DFT results

r²SCAN+rVV10 with dielectric-dependent hybrid r²SCAN band edges run on CuBr(110) (F-43m)/CuInSe2(110) (I-42d) interface (remark: not checked against measurements) finished: band offset VBM(film) − VBM(substrate) = -0.49 eV, band offset CBM(film) − CBM(substrate) = 1.41 eV
r²SCAN+rVV10 with HSE06 band edges run on I-42m Ag2BaGeS4(110) on I-42d CuGaS2(110) finished: band offset VBM(film) − VBM(substrate) = 0.438 eV, band offset CBM(film) − CBM(substrate) = -0.120 eV
r²SCAN+rVV10 run on I-42d AgGaTe2(110) on I-42d AgInSe2(110) (remark: not checked against measurements) finished: band offset VBM(film) − VBM(substrate) = 0.49 eV, band offset CBM(film) − CBM(substrate) = 0.77 eV
r²SCAN+rVV10 with HSE06 band edges run on SrO(100) (Fm-3m)/MgNb2O6(110) (Pbcn) interface finished: band offset VBM(film) − VBM(substrate) = 1.57 eV, band offset CBM(film) − CBM(substrate) = 1.16 eV